At the r²SCAN+rVV10 level, HgCd2S3(010) (Cc) shows an E_surf of 0.47 J/m^2. At the HSE level, the Al(Si)–P(Si) pair in sinoite (Si2N2O) shows a metastable E(0/-) - E_VBM of 6.21 eV, a metastable E_CBM - E(0/-) of 0.39 eV, a metastable E(-/2-) - E_VBM of 4.59 eV and a metastable E_CBM - E(-/2-) of 2.02 eV. At the r²SCAN level, Bi3O5 (C2/m) shows an unscreened Drude plasma frequency ħω_p of 2.30 eV, a lowest bare plasma energy over all polarisations of 0.25 eV, a lowest plasmon frequency of 1.36 eV, an interband absorption onset energy of 1.42 eV, an optical transparency window width ΔE above the plasmon of 0.05 eV and an absorptance averaged over the solar spectrum in the opaque limit of 76 %. At the SevenNet-0+D3(BJ) (machine-learned potential) level, Ga4Al3As7 (C2) (C2 configuration, 62% heteroatomic pairs) shows a bulk modulus B of 68 GPa. At the PET-OMAD-S (machine-learned potential) level, MgPtNiIn (F-43m) (+2% [111] uniaxial strain) shows a ΔE vs. the undeformed cell of 3.307 meV per atom and a uniaxial stress σ (positive in tension) of 3.328 GPa. At the HSE level, the Sn(In) defect in brownmillerite Sr2In2O5 (Wyckoff position 4a (0, 0, 0.49)) shows an E(+/0) - E_VBM of 2.28 eV and an E_CBM - E(+/0) of 0.03 eV. According to HSE, C6H5Ag2BrO5S (P21/c) has a theoretical band gap of 3.54 eV. According to r²SCAN, Mg3IrPd2In3 (P-62m) has an electronic DOS at the Fermi energy of 0.34 per eV per atom.